[PBEsol] orthorhombic TaVIn (space group Imma, no. 74): volume of the conventional unit cell = 203.9 Å³, number of atoms in the cell = 12